DFT results

| compound | symmetry | method | average interband contribution to Im(ε) in the 800–2500 nm range |
|---|---|---|---|
| ZrYAs | P4/nmm | r²SCAN | 23 |
| Pd12AuSn3 | P4/mmm | r²SCAN | 53 |
| Ga3MgLa | I-4m2 | r²SCAN | 32 |
| CuIrHf4 | P4/mmm | r²SCAN | 44 |
| AuPd6Sr2Ge | C2/m | r²SCAN | 22 |
| AuPtPd | P3m1 | r²SCAN | 47 |
| AuNi3La2Ge4 | P-4m2 | r²SCAN | 28 |
| Pt7Ga3 | C2/m | r²SCAN | 47 |
| CaRh3Ge7 | R-3c | r²SCAN | 29 |
| W6MoCr | Cmmm | r²SCAN | 51 |
| Co2CeGe2 | I4/mmm | r²SCAN | 27 |
| YNi2In3 | P6/mmm | r²SCAN | 17 |